Calculated properties

Crystal; Symmetry; Theory; Magnetic moment [μB per formula unit]
ScSb3Te6; R-3m, rhombohedral; r²SCAN+rVV10; 0.00